TM run on Fe2Ga2Ge (P-3m1) (remark: not the ground state) finished: magnetic moment = 3.12 μB per formula unit
r²SCAN run on FeB-type YCu (Pnma) finished: net magnetic moment = 0.00 μB per formula unit